DFT results

Calculations on Cs₂MgMnBr₆ (#166) with r2SCAN+U+rVV10 shifted to the HSE06 gap yield a static refractive index n(0) of 1.83, an optical permittivity ε_opt of 3.35, a refractive index n (λ = 589 nm) of 1.87, an optical birefringence (λ → ∞) of 0.006, a Δn(589 nm) of 0.006 and a V-number of 32.
With DFT-r2SCAN, we obtain for HZO (#13) a lowest optical phonon frequency at Γ (imaginary shown as negative) of 112.8 cm^-1, a Tr(κL)/3 at room temperature of 12.12 W/(m·K) and an average lattice thermal conductivity of the isotopically pure crystal at room temperature of 12.18 W/(m·K).
Calculations on CaAg2ZrF8 (I-4) with DFT-r2SCAN yield an optical permittivity ε_opt of 2.65, a vibrational part of the static dielectric constant of 11.6, a refractive index of 1.63, an optical birefringence of 0.023, an electronic zero-frequency reflectivity R(0) of 0.057 and an electronic dipole polarizability of 14.3 Å³ per formula unit.
Calculations on Cs5Np2F12 (C2/m) with DFT-r2SCAN yield a calculated SOC-corrected band gap of 0.00 eV.
Calculations on NbAuZn₂ (#123) with DFT-r2SCAN yield a bulk modulus B of 147 GPa.
With DFT-r2SCAN, we obtain for sodium yttrium pyrophosphate (#4) (remark: signs depend on the cell's orientation) a NLO coefficient d22 of -0.87 pm/V, a NLO coefficient d23 of 0.47 pm/V, a NLO coefficient d16 of 0.45 pm/V and a NLO coefficient d14 of 0.09 pm/V.
With DFT-r2SCAN, we obtain for CeNpS3 (Pnma) an energy above hull (E_hull) of 5 meV atom⁻¹, an atomisation energy per atom of 5.74 eV atom⁻¹ and a crystallographic density Dx of 6.60 g/cm³.
Calculations on conduction-band electrons in Cu₂MgS₂ (#164) with HSE06+SOC yield a thermoelectric power at 600 K and a carrier density of 1e+18 cm⁻³ of -376 μV K⁻¹, a thermoelectric power at 600 K and a carrier density of 1e+19 cm⁻³ of -189 μV K⁻¹ and a thermoelectric power at 600 K and a carrier density of 1e+20 cm⁻³ of -62 μV K⁻¹.
With DFT-r2SCAN, we obtain for half-Heusler MnPtSn a NN Mn–Pt separation of 2.69 Å and a NN Pt–Sn separation of 2.69 Å.
With r2SCAN+rVV10, we obtain for C₇H₄Cl₅FOTi (#14) a ΔHf of -0.75 eV atom⁻¹.
Calculations on MnPt₄Cu₄ (#139) with DFT-r2SCAN yield a density of states at the Fermi level of 0.51 per eV per atom.
Calculations on Sc₃Ge₇ (#65) with DFT-r2SCAN yield a plasma frequency along the a axis of 5.5 eV, a b-axis plasma energy of 3.2 eV and a plasma frequency ωp along c of 4.9 eV.
With r2SCAN+SOC, we obtain for electrons in Mg2TaN3 (Cmc21) a thermoelectric power at room temperature and a carrier density of 1e+18 cm⁻³ of -530 μV K⁻¹, a thermoelectric power at room temperature and a carrier density of 1e+19 cm⁻³ of -334 μV K⁻¹, a thermoelectric power at room temperature and a carrier density of 1e+20 cm⁻³ of -158 μV K⁻¹ and a thermoelectric power at room temperature and a carrier density of 1e+21 cm⁻³ of -65 μV K⁻¹.
With DFT-r2SCAN, we obtain for Ta2Pt3S8 (Pbam) an electron occupation of the 5d subshell per platinum atom of 8.5, a barycentre of the filled part of the Pt 5d band referenced to the valence band edge Ev of -3.42 eV, an electron occupation of the 5d subshell per tantalum atom of 3.7, an electron occupation of the 3p subshell per sulfur atom of 4.4 and a barycentre of the filled part of the S 3p band referenced to the valence band edge Ev of -3.35 eV.
Calculations on Gd₃CuO₆ (#2) with TM (remark: doubtful: it includes the strain energy of another functional's geometry) yield a ΔHf of -2.83 eV atom⁻¹.
Calculations on Ca₃Ag₂In₄ (#12) with DFT-r2SCAN yield a real part of the dielectric function at 633 nm of -12 and an imaginary part of the dielectric function at 633 nm of 25.